BeNa2O2 (space group I4/mmm) / SevenNet-l3i5 (machine-learned potential) (remark: without LO-TO splitting) / top optical phonon: 1479 cm⁻¹
ordered Ta0.5Nb0.5 (space group Pm-3m) / MACE-MPA-0 (machine-learned potential) (remark: without LO-TO splitting) / top optical phonon: 182 cm⁻¹